Calculated properties

When NbVB4 (Immm) is calculated with r²SCAN, the E_form is -0.7 eV/atom. We ran r²SCAN on GdPd2Si (0 1 0) (#62) (terminated by Pd over GdSi) and found that its out-of-plane displacement of outer palladium atoms (positive away from the slab centre) is -0.15 Å. When Mg2Pb2SnS5 (R3m) (+2.4% uniaxial strain along [0001]) is calculated with vdW-DF-C09, the strain energy is 2.924 meV per atom and the uniaxial tensile stress (negative in compression) is 1.767 GPa. When the (001) surface of C8H16FeN4Na2O4S2 (P21/c) (ending in 2 H (out of CH2) over C (out of CH2), H, H, HN, H, H, CO, C, S, HO, N, C, Na2Fe, C, N, HO, S, C, CO, H, H, HN, H, H, CH2, CH2 and H, from the bulk band edges) is calculated with r2SCAN+rVV10, the surface EA is 1.6 eV. When PdClF3 (#1) is calculated with HSE06, the computed min. direct gap is 0.62 eV. When ordered In0.75Al0.25P0.25As0.75 (#8) is calculated with PET-OMat-S (machine-learned potential), the frequency of the lowest Γ-point optical mode (negative values denote imaginary frequencies) is 46.75 cm^-1. When In substituting for Sn (6-fold site) in CaSn2 (#166) (6.25% In) is calculated with PBEsol, the density of electronic states g(E) within roughly 0.4 eV on either side of the Fermi level is 0.153 states/eV per atom. When ordered Ba0.5Ca0.5ZrO3 (#146) is calculated with r²SCAN, the computed band gap Eg is 4.4 eV. When copper(II) hexafluorozirconate (0 0 1) (#12) (4.1 Å film) is calculated with PBEsol+SOC (remark: doubtful: it includes the strain energy of another functional's geometry), the surface energy σ is 0.2 J/m^2. When ordered CuAlTe1.5S0.5 (#5) (at 300 K) is calculated with r2SCAN+rVV10, the third- to second-order force ratio F3/F2 in percent at classical thermal displacements is 20, the four-phonon scattering as a percentage of all scattering of heat-carrying phonons is 14 and the percentage contribution of tunneling to thermal conductivity is 1. We ran HSE06 with spin–orbit coupling on conduction-band electrons in rock-salt yttrium phosphide (#225) and found that its thermoelectric power at 900 K and a carrier density of 1e+18 cm⁻³ is -21 uV/K, its thermoelectric power at 900 K and a carrier density of 1e+19 cm⁻³ is -22 uV/K, its thermoelectric power at 900 K and a carrier density of 1e+20 cm⁻³ is -33 uV/K and its thermoelectric power at 900 K and a carrier density of 1e+21 cm⁻³ is -50 uV/K. We ran r²SCAN on Sr2PtRuO6 (#12) and found that its E_form is -1.8 eV/atom. We ran r²SCAN on Pd2PtAu (P4/mmm) and found that its computed band gap Eg is 0.0 eV. We ran PET-OMAD-S (machine-learned potential) on Nb2Ru3In (1 1 0) (#123) (4.5 Å film) and found that its surface energy σ is 1.8 J/m^2. When V4Ge2CN (#164) is calculated with r²SCAN, the color coordinate L* is 77, the CIELAB a* is 1, the b* coordinate in CIELAB colour space is 6 and the C* value in CIELAB color space is 6. We ran r2SCAN+rVV10 on BaAg2BiS4 (#121) and found that its unscreened Drude plasma energy is 2.53 eV, its smallest principal Drude plasma energy ħω_p is 0.64 eV, its ħω of the lowest plasmon is 1.25 eV, its extent of the optically clear region above the plasmon energy is 0.00 eV, its solar-weighted absorptance of an optically thick sample is 69 % and its visible transmittance T_vis at a film thickness of 10 nm is 51 %. When Y2MnRu2 (#71) is calculated with PBEsol, the mean atomic volume is 19 Å³ per atom. We ran r²SCAN on LiLa2NpS6 (#14) and found that its net magnetic moment μ is 0.0 μB/atom. We ran r2SCAN with HSE06 band edges on a Ga vacancy in SrGa2Ge2O8 (#14) (site 4e at 0.43 0.08 0.73) (remark: further charges may be stable) and found that its zero-phonon transition energy for electron capture by the q = 0 defect is 2.98 eV, its relaxation energy E_rel (electron capture, initial charge 0) is 1.20 eV, its mean phonon energy ħω for electron capture at q = 0 is 59 meV, its configuration-coordinate crossing-point barrier for electron capture by the 0 charge state is 0.66 eV, its vertical emission energy for radiative electron capture by the 0 state is 1.78 eV and its PL FWHM (300 K, electron capture, initial charge 0) is 0.69 eV. We ran HSE06 on FrLi2AgS2 (#12) and found that its E_form is -0.9 eV/atom. We ran r2SCAN+rVV10 on R-3m Bi(0001) on Cmcm Zr3AlN(001) and found that its separation work is 1.63 J/m^2, its d_min (film–substrate) is 2.89 Å and its contact potential difference Φ(Bi) − Φ(Zr3AlN) is 0.444 eV. We ran r²SCAN on Ba3Sn4Ge2 (C2/m) and found that its imaginary part of the interband dielectric function at 0.5 eV is 15, its imaginary part of the interband dielectric function at 0.75 eV is 11, its imaginary part of the interband dielectric function at 1 eV is 12, its imaginary part of the interband dielectric function at 1.25 eV is 11, its imaginary part of the interband dielectric function at 1.5 eV is 16 and its imaginary part of the interband dielectric function at 2 eV is 18. When LiPrTiO4 (#129) is calculated with r²SCAN (remark: 4f levels left out), the E above hull is 10 meV per atom and the D_calc is 5.09 g/cc. We ran r2SCAN+U on K2UCl4F2 (#2) and found that its DOS effective mass md* of the conduction band is 23 mₑ, its effective density of states at the conduction band edge at 300 K is 2.7e+21 cm⁻³, its energy separation to the next conduction band of the same spin is 0.00 eV, its spin splitting between the conduction band edges is 0.65 eV, its hole mass is 40 mₑ and its density-of-states mass md* for holes is 9.9 mₑ. When BaGaSbO (P63mc) is calculated with the study of doping limits (r2SCAN+rVV10, against HSE06's band edges), the p-type doping limit above the VBM is -0.54 eV and the n-type doping limit (E_CBM − EF) is -0.15 eV. When tetragonal Sn(100) deposited on hexagonal AlN(10-10) is calculated with r2SCAN+rVV10, the d_min (film–substrate) is 2.25 Å and the dipole potential step across the interface is 0.29 eV. When conduction-band electrons in hexagonal molybdenum disilicide is calculated with HSE06 with spin–orbit coupling, the thermoelectric power at 300 K and a carrier density of 1e+18 cm⁻³ is -481 uV/K, the thermoelectric power at 300 K and a carrier density of 1e+19 cm⁻³ is -286 uV/K, the thermoelectric power at 300 K and a carrier density of 1e+20 cm⁻³ is -114 uV/K and the thermoelectric power at 300 K and a carrier density of 1e+21 cm⁻³ is -33 uV/K. When C9H13N3O5 (#4) is calculated with r2SCAN+rVV10, the number of 2p electrons per nitrogen atom in filled states is 3.1 and the DOS-weighted average of E − E_VBM over occupied N 2p states is -4.11 eV. We ran r2SCAN shifted to the HSE06 gap on PbTi(BO3)2 (R-3) and found that its threshold energy for direct absorption of 1 per micrometer is 4.17 eV, its computed optical absorption onset relative to Eg is 0.20 eV, its threshold energy for direct absorption of 10 per micrometer is 4.25 eV, its direct absorption coefficient at 589 nm is 0.00 per μm and its ideal solar conversion efficiency of a 0.5 micron thick PV cell without phonon-assisted absorption is 0.0 %. When SrMgIr2Ga2 (#164) is calculated with r²SCAN, the Drude plasma frequency is 4.12 eV, the root mean square (RMS) electron velocity on the Fermi surface is 6.14 ×10⁵ m/s, the resistivity–mean free path product (ρλ) is 18.5 ×10⁻¹⁶ Ω m², the minimum unscreened plasma frequency is 1.90 eV, the maximum Drude plasma frequency is 4.87 eV and the ρ0λ along the best axis is 13.7 ×10⁻¹⁶ Ω m². When (NH4)2Cu(C2O4)2 (P21/c) is calculated with HSE06, the computed band gap Eg is 4.3 eV. When P63/mmc TlInS2(0001) on Cmcm Ta3N5(001) is calculated with r2SCAN+rVV10, the separation work is 0.560 J/m^2, the d_min (film–substrate) is 2.56 Å and the dipole potential step across the interface is -0.376 eV.